| Compound | Space group | observed | Theory | Density [g/cm³] | Energy above competing phases [meV/atom] | Cohesive energy [eV/atom] |
|---|---|---|---|---|---|---|
| SnOS | Pm, #6 | SnOS (phase not stated): density = 5.31 g/cm³ (experimental, not X-ray) | r2SCAN+rVV10 | 5.15 | 145 | 4.22 |